Within r2SCAN, PdInF6 in P-1 is found to have an E(VB) − E(VB−1) in the spin channel of the valence-band maximum of 0.91 eV. Within r2SCAN, Y2(CN2)3 in #12 is found to have a Frohlich constant for electrons of 2.92, an electron polaron binding energy of 171 meV, a Fröhlich polaron coupling constant for holes of 3.91, a polaron binding energy Ep (holes) of 234 meV and an average longitudinal optical (LO) phonon energy of 59 meV.